Crystal & Symmetry & System & Method & Isomer shift against CaSnO3 or SnO2 (Sn) [mm/s] & Quadrupole splitting (Sn) [mm/s] & Field gradient Vzz (Sn) [×10²¹ V/m²] & Field gradient's asymmetry (Sn) \\
\hline
Ni$_{7}$Sn$_{2}$GeAs$_{2}$ & I4/mmm, No. 139 & 119Sn Mössbauer spectrum & r2SCAN & 2.10 & -0.56 & 6.76 & 0.00 \\